| compound | space group | theory | volume of the conventional unit cell [Å³] | number of atoms in the cell |
|---|---|---|---|---|
| intermetallic Ti5Ir6Cu | Immm | r²SCAN | 349.9 | 24 |